Computed values

compound  symmetry  functional  cv at 298 K [J/(g K)]
KGdS2  R-3m  r2SCAN+rVV10  0.360
Eu3GaO6  Cmc21  DFT-r2SCAN  0.329
Ta2O5  Cmcm  DFT-r2SCAN  0.290
MgHgSn2P4  I-4  r2SCAN+rVV10  0.305
ZrF4  P42/m  DFT-r2SCAN  0.612
In2CrF6  P-1  r2SCAN+U  0.498
SrCaAuSb  F-43m  r2SCAN+rVV10  0.219
SrTi4(PO4)6  R-3  DFT-r2SCAN  0.663